Simulation summary

Ba2CuAsF2 in P63/mmc by DFT (r2SCAN) -> volume of the conventional unit cell 269.6 Å³, number of formula units Z 2, volume per atom 22.47 Å³
Cd4AsSe2I in C2 by hybrid DFT (HSE06) -> unit-cell volume 501.7 Å³, number of formula units Z 2, volume per atom 31.36 Å³
MgNb2Rh3 in P4/mmm by PET-OMat-S (machine-learned potential) -> unit-cell volume (6 atoms) 94.94 Å³, volume per atom 15.82 Å³
RbTlLi2Cd2Te4 in C222 by DFT-PBEsol -> unit-cell volume (Z = 2) 596.5 Å³, volume per atom 29.82 Å³
Hg2Cl3I in Pmm2 by r2SCAN+D3(BJ) -> unit cell volume 179.2 Å³, number of formula units Z 1
covellite cupric sulfide in P63/mmc by DFT-PBE -> cell volume 206.9 Å³, number of formula units Z 6, volume per atom 17.24 Å³
Cd2GaBiO6 in R3 by TPSSh -> conventional cell volume (hexagonal axes, 30 atoms) 369.0 Å³, volume per atom 12.30 Å³
NaScTe2 in R-3m by PET-OMat-S (machine-learned potential) -> unit cell volume (hexagonal axes, 12 atoms) 352.9 Å³, volume per atom 29.41 Å³
Ag2PdAuSn2 in P4/nmm by DFT (r2SCAN) -> unit cell volume (Z = 2) 233.3 Å³, volume per atom 19.44 Å³
PbC6ClF in P1 by DFT (r2SCAN) -> volume of the unit cell (18 atoms) 263.9 Å³
Li2Al2VO5 in C2/m by r2SCAN+U -> unit cell volume (Z = 12) 1016 Å³
In3As2Sb in Cm by PET-OMAD-S (machine-learned potential) -> volume of the conventional unit cell 727.4 Å³, number of atoms in the cell 24